{"compound": "Fe2Ba2OS2F2", "space_group": "I4/mmm", "method": "HSE06 hybrid DFT", "unit cell volume (Z = 2) [Å³]": 328.2}
{"compound": "GaCsO2", "space_group": "Fd-3m", "method": "r2SCAN meta-GGA", "unit cell volume [Å³]": 595.8, "number of atoms in the cell": 32, "volume per atom [Å³]": 18.62}
{"compound": "NiCo3Fe8Mn4", "space_group": "I4mm", "method": "GGA-PBEsol", "unit cell volume (32 atoms) [Å³]": 349.5}
{"compound": "PbSr4Te3Se2", "space_group": "Cm", "method": "GGA-PBEsol", "unit cell volume [Å³]": 663.1, "number of atoms in the cell": 20}
{"compound": "NbScO4", "space_group": "Cmmm", "method": "GGA-PBE", "unit cell volume (12 atoms) [Å³]": 145.4, "volume per atom [Å³]": 12.11}
{"compound": "VTaGe2", "space_group": "R3", "method": "r2SCAN meta-GGA", "unit cell volume (hexagonal axes) [Å³]": 3737, "number of formula units Z": 60}
{"compound": "Ag2TeI4", "space_group": "I4/m", "method": "optB88-vdW", "unit cell volume (14 atoms) [Å³]": 522.0, "volume per atom [Å³]": 37.29}
{"compound": "Li2Na2KRb3Te4", "space_group": "Fmm2", "method": "PET-OMat-S (machine-learned potential)", "unit cell volume [Å³]": 1695, "number of formula units Z": 4, "volume per atom [Å³]": 35.31}
{"compound": "SnCuZr", "space_group": "P63mc", "method": "r2SCAN meta-GGA", "unit cell volume (Z = 2) [Å³]": 112.6, "volume per atom [Å³]": 18.77}
{"compound": "chalcopyrite BeGeN2", "method": "HSE06 hybrid DFT", "unit cell volume [Å³]": 146.1, "number of formula units Z": 4}
{"compound": "CoSr3NaO6", "space_group": "R-3c", "method": "r2SCAN+U", "unit cell volume (hexagonal axes) [Å³]": 883.7, "number of formula units Z": 6, "volume per atom [Å³]": 13.39}
{"compound": "In2ScCu6Lu3O12", "space_group": "P-31m", "method": "r2SCAN+U", "unit cell volume [Å³]": 334.8, "number of formula units Z": 1}
{"compound": "CaSr2BN3", "space_group": "P4/mmm", "method": "GGA-PBEsol", "unit cell volume [Å³]": 113.4, "number of atoms in the cell": 7}
{"compound": "Ca4GeP", "space_group": "P4/mmm", "method": "r2SCAN meta-GGA", "unit cell volume (Z = 1) [Å³]": 170.7, "volume per atom [Å³]": 28.45}
{"compound": "Ag2BaSi", "space_group": "P63/mmc", "method": "r2SCAN meta-GGA", "unit cell volume (Z = 2) [Å³]": 202.6}
{"compound": "Ba3Sc2NbO9", "space_group": "P-3m1", "method": "r2SCAN meta-GGA", "unit cell volume [Å³]": 213.0, "number of formula units Z": 1}